orthorhombic Ag2AsF5O (Imm2, no. 44)
functional: SOGGA
atomic volume: 17 Å3/atom

rhombohedral AgNO3 (R3c, no. 161), hole self-trapping
functional: DFT (r2SCAN)
trapping energy E_trap: 0.73 eV
height of the level above the top of the valence band: 1.65 eV
lattice distortion energy: 0.92 eV
activation energy for hopping: 0.19 eV

PdNiAuIn (Pmmm), -1% biaxial strain in the (001) plane
functional: SevenNet-0 (machine-learned potential)
remark: doubtful: it relaxed to a cell whose proportions differ from the given one's by over 8%; without LO-TO splitting
top zone-centre optical mode: 191 1/cm

Ag2Au3Al (Cmmm)
functional: DFT (r2SCAN)
modulus of rigidity (G): 20.1 GPa
Young's modulus: 57.1 GPa
Poisson ratio: 0.42
volumetric mass density: 13.6 g/cc
bulk modulus of elasticity: 124 GPa
universal anisotropy index A^U: 8.3

KCuZrS3 (Cmcm)
functional: AMSET without the carriers' screening of phonons (r2SCAN's bands fitted to HSE06's, with spin-orbit coupling)
relative contribution of polar optical phonons to hole scattering in the pure crystal at 600 K: 98 %
best-to-worst-axis S²σ ratio at 600 K from AMSET, at the hole concentration that maximises the best-axis S²σ: 526.3
doping-optimised p-type AMSET power factor along the most favourable axis at 600 K: 7.2 μW/(cm K²)
electrical conductivity σ computed with AMSET for 10¹⁹ cm⁻³ hole doping at 600 K: 9 S/cm
hole drift mobility μ computed using AMSET at a carrier density of 10¹⁹ cm⁻³ and 600 K: 6 cm2/V·s

rhombohedral Mo3NbTa2 (R-3m, no. 166)
functional: OFR2
N(E) within ~0.2 eV of EF: 0.698 states/eV per atom

orthorhombic ordered Ba0.5Sr0.5In0.5Ga0.5 (Amm2, no. 38)
functional: DFT (r2SCAN)
wavelength of the dip in R(λ): 650 nm
dip reflectivity R_dip: 46 %

monoclinic Cd3Cl2O2 (P2_1/c, no. 14)
functional: DFT (r2SCAN)
m* of holes at 9° from the c-axis: 1.1 m₀
b-axis hole effective mass: 1.5 m₀
valence-band hole effective mass at an angle of 9° to the reciprocal axis a*: 4.0 m₀